Calculated properties

r2SCAN+rVV10 gives CoMnSe4 [P2/m] a Co 3d PDOS per atom integrated over occupied states of 7.7, a barycentre of the filled part of the Co 3d band referenced to the Fermi energy of -1.72 eV, a Mn 3d PDOS per atom integrated over occupied states of 5.4, a barycentre of the filled part of the Mn 3d band referenced to the Fermi energy of -3.31 eV, a Se 4p PDOS per atom integrated over occupied states of 4.4 and a barycentre of the filled part of the Se 4p band referenced to the Fermi energy of -3.25 eV.